Task: estimate the r²SCAN+rVV10 result for CsCl-type CsBr (Pm-3m).
Answer: unit cell volume 77.34 Å³ and number of formula units Z 1

Task: estimate the r²SCAN result for Li6NBr3 (P21/c).
Answer: unit cell volume (20 atoms) 354.6 Å³

Q: What does PET-MAD-S 1.6 (machine-learned potential) give for BaYSb (I4/mmm)?
A: The unit cell volume is 431.7 Å³, the number of atoms in the cell is 12 and the volume per atom is 35.97 Å³.

Task: estimate the r²SCAN result for Bi₂MgO₅ (Pbca).
Answer: unit cell volume (64 atoms) 893.4 Å³

Q: What does PBE0 give for CaAlBO₄ (Pnma)?
A: The unit cell volume (28 atoms) is 283.6 Å³.

Task: estimate the Stillinger-Weber (force field) result for ZnHgCd2Te4 (C2).
Answer: unit cell volume (16 atoms) 519.0 Å³ and volume per atom 32.44 Å³

Q: What does r²SCAN give for calcium magnesium nitride (CaMg₂N₂) (P3̄m1)?
A: The unit cell volume (5 atoms) is 65.35 Å³ and the volume per atom is 13.07 Å³.

Task: estimate the r²SCAN+SOC result for Cs₂AgAs (Cmcm).
Answer: unit cell volume (16 atoms) 591.4 Å³ and volume per atom 36.96 Å³

Task: estimate the r²SCAN+rVV10 result for Pb₂PO₃F₃ (Cc).
Answer: unit cell volume (Z = 4) 522.4 Å³

Q: What does r²SCAN+rVV10 give for NaNi₂F₆ (P6₃/mcm)?
A: The unit cell volume (Z = 2) is 220.7 Å³ and the volume per atom is 12.26 Å³.

Q: What does GGA-PBEsol give for HfCrNO (R3m)?
A: The unit cell volume (hexagonal axes, 12 atoms) is 122.4 Å³.

Task: estimate the r²SCAN+rVV10 result for Na₂AgAs (Cmcm).
Answer: unit cell volume 356.2 Å³, number of formula units Z 4 and volume per atom 22.26 Å³

Q: What does r²SCAN give for Cu3In3O8 (C2/m)?
A: The unit cell volume is 335.4 Å³ and the number of atoms in the cell is 28.

Q: What does r²SCAN+rVV10 give for Tl₃La₂TmS₆ (C2/m)?
A: The unit cell volume (Z = 2) is 660.2 Å³.

Task: estimate the DFT-LDA result for W10O29 (P2/m).
Answer: unit cell volume (78 atoms) 1055 Å³ and volume per atom 13.52 Å³

Task: estimate the MACE-MPA-0 (machine-learned potential) result for Sc₄Cu₂ZnAl (R3̄m).
Answer: unit cell volume (hexagonal axes) 437.3 Å³ and number of formula units Z 3

Task: estimate the PBEsol+U result for La₂ZnPtO₆ (R3̄).
Answer: unit cell volume (hexagonal axes) 359.4 Å³ and number of atoms in the cell 30

Q: What does GGA-PBEsol give for zinc-blende TiC (F-43m)?
A: The unit cell volume (8 atoms) is 102.9 Å³.

Q: What does HSE06+D3 give for BiSb₃Te₆ (R3̄m)?
A: The unit cell volume (hexagonal axes, Z = 6) is 1841 Å³.

Q: What does HSE give for PdAuCoSn₂ (P3m1)?
A: The unit cell volume (Z = 1) is 89.50 Å³ and the volume per atom is 17.90 Å³.

Task: estimate the GGA-PBEsol result for cubic Laves phase HfW₂.
Answer: unit cell volume (24 atoms) 429.1 Å³ and volume per atom 17.88 Å³

Task: estimate the PET-OMat-S (machine-learned potential) result for L10-ordered PdFe.
Answer: unit cell volume 25.92 Å³, number of atoms in the cell 2 and volume per atom 12.96 Å³

Task: estimate the PET-OMat-S (machine-learned potential) result for Co₄GeSi₃ (Pm).
Answer: unit cell volume 96.96 Å³, number of formula units Z 1 and volume per atom 12.12 Å³

Task: estimate the HSE06+D3(BJ) result for In₂ZrN₂ (R3̄m).
Answer: unit cell volume (hexagonal axes, 15 atoms) 242.9 Å³